First-principles data

Calculations on MgZr$_6$Zn intermetallic (P4/mmm) with DFT-r2SCAN yield a formation energy of -0.03 eV per atom.
With r²SCAN+U, we obtain for the gallium vanadium oxide GaV$_3$O$_9$ (C2/c) an incompressibility of 44 GPa.
With DFT-HSE06, we obtain for the barium niobium oxide BaNb$_4$O$_{11}$ (P6$_3$22) a magnetization M of 0.00 μB/atom.
With DFT-r2SCAN, we obtain for LaMg$_{11}$Rh intermetallic (C2/m) a magnetization M of 0.00 μB/atom.
Calculations on SnSi2S6 (C2/c) with DFT-r2SCAN yield a volume per atom of 24.0 Å3/atom.
With DFT-HSE06, we obtain for a nearest-neighbor Ga$_{\mathrm{Zn}}$–W$_{\mathrm{In}}$ pair in InGaZnO$_4$ (IGZO) (P2/m) (an ordered alloy) a (+3/+2) level relative to the valence band maximum of 2.33 eV and a (+3/+2) level's depth below the conduction band minimum of 0.65 eV.
With r²SCAN+rVV10, we obtain for monoclinic Th2IrI2 (C2/m, monoclinic) an average Bader charge of Th of 1.82 e, an average Bader charge of Ir of -2.33 e and an average Bader charge of I of -0.65 e.
With DFT-HSE06, we obtain for the silver gold oxide AgAuO$_2$ (Cmcm) (on the lattice of NaAuO2) a calculated band gap E$_g$ of 1.54 eV.
Calculations on the sodium lithium zinc sulfide NaLiZnS$_2$ (P3m1) (-0.75% biaxial strain in the (0001) plane) with TASK yield a reciprocal of the direction-averaged inverse hole effective mass of 0.959 m_e.
Calculations on conduction electrons in rock-salt lead telluride (Fm-3m) with HSE06+SOC yield a maximum PF/τ at 300 K of 5.1 ×10¹⁰ W/(m K² s), a maximum PF/τ at 600 K of 21 ×10¹⁰ W/(m K² s) and a maximum PF/τ at 900 K of 50 ×10¹⁰ W/(m K² s).
Calculations on KGaO$_2$ (potassium metagallate) (I-42d) with DFT-PBEsol (remark: without LO-TO splitting) yield a highest phonon wavenumber at q = 0 (without LO–TO splitting) of 746 cm^-1.
Calculations on a (001) slab of strontium cobalt zinc nitride Sr$_2$CoZnN (P4/mmm) (terminated by half a layer of CoZn over Sr$_2$N) with DFT-r2SCAN yield a WF of 3.39 eV.
Calculations on CuGeTe4 (C2/m) with r²SCAN+rVV10 yield an ε$_2$^inter(0.5 eV) of 110, an ε$_2$^inter(0.75 eV) of 88, an ε$_2$^inter(1 eV) of 56, an ε$_2$^inter(1.25 eV) of 39, an ε$_2$^inter(1.5 eV) of 29 and an ε$_2$^inter(2 eV) of 11.
With DFT-r2SCAN, we obtain for cubic TbAg2In (Fm-3m, cubic) an incompressibility of 87 GPa.
With rev-vdW-DF2, we obtain for Ge4 Se3 Te1 (Pm) a volume per atom of 24.7 Å3/atom.
With DFT-r2SCAN, we obtain for a brannerite-type zinc metavanadate(100) slab (C2/m) (terminated by half a layer of Zn over O) an outward shift δz of outer Zn atoms with respect to mid-slab of -0.78 Å.
Calculations on Rh$_5$CuGa$_4$ intermetallic (P4/mmm) with DFT-r2SCAN yield a calculated band gap E$_g$ of 0.00 eV.
With BLYP, we obtain for Sr2PbO4-type cadmium stannate a formation energy of -1.28 eV per atom.
Calculations on C1 Ge1 Sn1 Y4 (Cmcm) with DFT-r2SCAN yield a barycentre of the filled part of the Ge 4s band referenced to the Fermi energy of -8.15 eV, a Ge 4p orbital occupancy per atom of 3.4, a barycentre of the filled part of the Ge 4p band referenced to the Fermi energy of -1.88 eV, a C 2p orbital occupancy per atom of 3.3 and a barycentre of the filled part of the C 2p band referenced to the Fermi energy of -2.42 eV.
Calculations on the magnesium cadmium telluride MgCdTe$_2$ (Amm2) with r²SCAN+rVV10 and r²SCAN yield a Raman shift of the strongest line of 117 cm^-1, a Raman peak area percent (strongest line) of 44, an absolute Raman efficiency of the dominant peak of 1800 ×10⁻⁹ per cm per sr, a total Raman scattering efficiency of 4000 ×10⁻⁹ per cm per sr and a mean optical dielectric constant of 5.93.
Calculations on quartz-type boron phosphate (at 300 K) with DFT-r2SCAN yield a κ$_{lat}$ (a axis) of 10 W/mK, a b-direction phonon thermal conductivity k$_{ph}$ of 10 W/mK and a κ$_L$,c of 22 W/mK.
Calculations on TiPdPtAu intermetallic (I-4m2) with DFT-r2SCAN yield a bulk resistivity at room temperature of 11.0 μΩ cm.
Calculations on Sc2RuRh (P4/mmm) with DFT-r2SCAN yield a D(E$_F$) of 0.49 per eV per atom.
Calculations on a (210) slab of Co$_2$Ge (dicobalt germanide) (Pnma) (terminated by CoGe over Co) with DFT-r2SCAN yield a WF of 4.72 eV.